First-principles data

1. orthorhombic hafnium zirconium oxide Hf6Zr3O (Cmc2_1): r²SCAN mean Bader charge (Hf) -0.04 e, mean Bader charge (Zr) 0.58 e, mean Bader charge (O) -1.51 e
2. hexagonal V4CP2 (P-62m): r²SCAN mean Bader charge (V) 1.18 e, mean Bader charge (C) -1.82 e, mean Bader charge (P) -1.44 e
3. monoclinic radium actinium tantalum oxide Ra2AcTaO6 (C2/m): r²SCAN mean Bader charge (Ra) 1.61 e, mean Bader charge (Ac) 2.22 e, mean Bader charge (Ta) 3.01 e, mean Bader charge (O) -1.41 e
4. La2Ag3Zn4In (P-4m2): r²SCAN mean Bader charge (La) 1.56 e, mean Bader charge (Ag) -0.75 e, mean Bader charge (Zn) -0.17 e, mean Bader charge (In) -0.19 e